First-principles data

crystal; space group; functional; computed difference between the minimum direct gap and the fundamental gap with the optimally tuned hybrid functional [eV]
wurtz-stannite Cu2HgSiS4; -; an optimally tuned hybrid (PBE-based, with a spin-orbit correction); 0.00
CaAs2O6; P-31m; an optimally tuned hybrid (PBE-based, with a spin-orbit correction); 0.30